Computed values

* Ta2AgTe4 (space group P3m1, #156): rev-vdW-DF2 unit cell volume (7 atoms) 180.4 Å³
* NaAlSnPbO6 (space group R3, #146): HSE06 unit-cell volume (hexagonal axes, 30 atoms) 349.3 Å³
* Ba2Au4Sn3Bi (space group P-4m2): r2SCAN conventional cell volume (Z = 1) 270.5 Å³
* Ti3Nb3Ge2Si (space group P-62m): mBEEF conventional cell volume (9 atoms) 143.6 Å³
* In4P3Bi (space group I-42m, #121): optB88-vdW cell volume V (16 atoms) 475.8 Å³
* HfSe2 (space group P-3m1, #164): HSE06+D3 unit-cell volume (3 atoms) 71.10 Å³, volume per atom 23.70 Å³
* AlB2 (space group P6/mmm, #191): PBEsol unit cell volume (3 atoms) 25.40 Å³
* TeSO6 (space group R-3, #148): PET-MAD-S 1.6 (machine-learned potential) volume of the conventional unit cell (hexagonal axes, Z = 3) 227.3 Å³
* ScNbZn4 (space group F-43m, #216): r2SCAN unit cell volume 376.0 Å³, number of atoms in the cell 24, volume per atom 15.67 Å³
* Al4NPAs2 (space group P3m1, #156): PET-OMAD-S (machine-learned potential) cell volume (8 atoms) 151.3 Å³, volume per atom 18.91 Å³
* TaTiW8 (space group P-1, #2): r²SCAN+SOC unit cell volume (10 atoms) 160.4 Å³
* ErInTe2 (space group R-3m, #166): r2SCAN unit cell volume (hexagonal axes) 402.2 Å³, number of formula units Z 3, volume per atom 33.52 Å³